{"formula": "TiBaF5", "sg": "C2/c", "case": "H_i^0, 42-atom cell", "xc": "B1WC", "calculated largest spacing between adjacent energy levels near the Fermi level [eV]": 2.505, "calculated gap between the highest occupied and lowest unoccupied levels [eV]": 0.866, "cell spin magnetic moment [μB]": 5, "max. atomic spin moment m_s [μB]": 0.904}
{"formula": "VNa3O3S", "sg": "R3c", "case": "Cl_S, 1 in 4", "xc": "hybrid DFT (HSE06)", "calculated largest spacing between adjacent energy levels near the Fermi level [eV]": 2.214, "calculated gap between the highest occupied and lowest unoccupied levels [eV]": 2.074, "cell spin magnetic moment [μB]": 1, "max. atomic spin moment m_s [μB]": 0.894}